As measured, BaTa2O6 (orthorhombic) has a band gap of 4.1 eV. According to HSEsol, tetragonal barium metatantalate (space group P4/mmm, no. 123) has a computed band gap of 3.49 eV.
At the HSE06 hybrid DFT level, tetragonal silver vanadium fluoride AgVF₆ (space group P4₂/mcm, no. 132) shows a computed band gap of 2.51 eV.